PBEsol gives monoclinic AlCsO4Ti (space group C2/m, no. 12) a net spin moment of 0.0 μ_B/atom.